Computed values

According to DFT (PBEsol), Sr2Ta2O7 (Cmc21) (+1% biaxial strain in the (001) plane) has an energy relative to the unstrained structure of 2.227 meV per atom and a mean in-plane stress (negative in compression) of 2.808 GPa.
According to optB88-vdW, WMo2Se2Te4 (P3m1) (biaxially strained by -1% in the (0001) plane) has an energy relative to the unstrained structure of 2.650 meV per atom and a mean in-plane stress (negative in compression) of -1.660 GPa.
According to DFT (PBEsol), GaAl3PAs3 (Amm2) (-3% biaxial strain in the (001) plane) has an energy relative to the unstrained structure of 15.33 meV per atom and a mean in-plane stress (negative in compression) of -3.776 GPa.
At the DFT (LDA) level, YRhTe (F-43m) (biaxially strained by -2.4% in the (111) plane) shows an energy relative to the unstrained structure of 16.11 meV per atom and a mean in-plane stress (negative in compression) of -4.886 GPa.
According to TM, beryllium nitride (P6_3/mmc) (+2.4% equibiaxial strain in (0001), other strain components zero) has an energy relative to the unstrained structure of 13.73 meV per atom and a mean in-plane stress (negative in compression) of 13.12 GPa.
At the DFT (LDA) level, Pb3SnO6 (R-3) (+1% uniaxial strain along [11-20]) shows an energy relative to the unstrained structure of 0.636 meV per atom and a uniaxial normal stress (compression negative) of 1.475 GPa.
At the rigid-ion Morse (force field) level, CaZrSiGeO7 (P1) (-2.4% biaxial strain in the (001) plane) shows an energy relative to the unstrained structure of 12.18 meV per atom and a mean in-plane stress (negative in compression) of -6.377 GPa.
According to PET-MAD-S 1.6 (machine-learned potential), zinc-blende ZnSe (F-43m) (+3.6% shear strain between [110] and [001]) has an energy relative to the unstrained structure of 3.701 meV per atom and a shearing stress of 1.455 GPa.
According to mBEEF, GaBAs2 (R3m) (biaxially strained by +1% in the (10-10) plane) has an energy relative to the unstrained structure of 4.048 meV per atom and a mean in-plane stress (negative in compression) of 2.281 GPa.
According to MEAM (force field), omega-phase titanium (uniaxially strained by +1% along [0001], zero transverse strain) has an energy relative to the unstrained structure of 0.580 meV per atom and a uniaxial normal stress (compression negative) of 1.383 GPa.
According to DFT (PBEsol), cubic antiperovskite Ca3GeO (-0.75% [001] uniaxial strain) has an energy relative to the unstrained structure of 0.403 meV per atom and a uniaxial normal stress (compression negative) of -0.914 GPa.
According to PET-OMat-S (machine-learned potential), antiperovskite Sc3InN (Pm-3m) (uniaxially strained by -3.6% along [110], zero transverse strain) has an energy relative to the unstrained structure of 17.16 meV per atom and a uniaxial normal stress (compression negative) of -8.911 GPa.
At the hybrid DFT (HSE06) level, Fe3AlInSi3 (P-1) (biaxially strained by +2% in the (001) plane) (remark: doubtful: two programs disagree under PBEsol) shows an energy relative to the unstrained structure of 10.86 meV per atom.
At the DFT (r2SCAN) level, SrGa4O7 (C2/c) (-0.75% uniaxial strain along [010]) shows an energy relative to the unstrained structure of 0.315 meV per atom and a uniaxial normal stress (compression negative) of -0.953 GPa.
According to DFT (PBEsol), Lu2AlNbO7 (Cm) (biaxially strained by -0.8% in the (001) plane) has an energy relative to the unstrained structure of 1.270 meV per atom and a mean in-plane stress (negative in compression) of -1.628 GPa.
At the DFT (r2SCAN) level, zinc telluride (+3% [001]/[110] shear strain) shows an energy relative to the unstrained structure of 2.761 meV per atom and a shearing stress of 1.010 GPa.